Calculated properties

hexagonal Hf(0001) on cubic LaAlO₃(110)
functional: r2SCAN+rVV10
minimum interfacial distance: 2.00 Å
interface dipole barrier: 1.86 eV

fcc Ag(110) on cubic CsCl(110)
functional: r2SCAN+rVV10
minimum interfacial distance: 2.71 Å
interface dipole barrier: 1.54 eV

cubic Cu₃NbS₄(110) on rhombohedral KLaS₂(0001)
functional: r2SCAN+rVV10
minimum interfacial distance: 2.16 Å

monoclinic Sr₂Ru₃O₁₀(100) on orthorhombic AlInN₂(010) [wurtzite (10-10)]
functional: r2SCAN+rVV10
minimum interfacial distance: 2.21 Å
interface dipole barrier: -1.30 eV

P-3m1 HfTe2(0001) on P41212 TeO2(110)
functional: r2SCAN+rVV10
minimum interfacial distance: 3.53 Å
interface dipole barrier: 0.01 eV

C2/m Pt3Si(10-1) on C2/m Gd3BiO3(100)
functional: r2SCAN+rVV10
minimum interfacial distance: 1.67 Å
interface dipole barrier: 2.38 eV

R-3m Y2C(10-14) on R-3c Ga2O3(01-12)
functional: r2SCAN+rVV10
minimum interfacial distance: 2.04 Å
interface dipole barrier: -1.04 eV

hexagonal Ti₂AlC(0001) on cubic ScAuSn(110)
functional: r2SCAN+rVV10
minimum interfacial distance: 2.71 Å
interface dipole barrier: 0.559 eV

1T'-MoTe₂(001) on trigonal TiS₂(0001)
functional: r2SCAN+rVV10
minimum interfacial distance: 3.41 Å
interface dipole barrier: -1.14 eV

tetragonal VNi₃(112) on xenotime TbPO₄(110)
functional: r2SCAN+rVV10
minimum interfacial distance: 2.03 Å
interface dipole barrier: 0.97 eV

orthorhombic Co₂Si(001) on zinc-blende ZnTe(110)
functional: r2SCAN+rVV10
minimum interfacial distance: 2.41 Å
interface dipole barrier: 0.390 eV

hexagonal Co(0001) on cubic AlP(111)A
functional: r2SCAN+rVV10
minimum interfacial distance: 2.27 Å
interface dipole barrier: 0.945 eV

Cmcm ZrSi2(010) on P63/mmc MoTe2(0001)
functional: r2SCAN+rVV10
minimum interfacial distance: 2.88 Å
interface dipole barrier: -0.79 eV

orthorhombic Pd₇Se₄(100) on triclinic HfZrO₄(001) [baddeleyite (001)]
functional: r2SCAN+rVV10
minimum interfacial distance: 2.18 Å
interface dipole barrier: -0.02 eV

cubic Nb₃Ge(100) on orthorhombic antiperovskite Ba₃GeO(010)
functional: r2SCAN+rVV10
minimum interfacial distance: 2.01 Å
interface dipole barrier: 2.16 eV

hexagonal Ti₃Se₄(101̄0) on hexagonal AlN(112̄0)
functional: r2SCAN+rVV10
minimum interfacial distance: 1.97 Å
interface dipole barrier: -0.0907 eV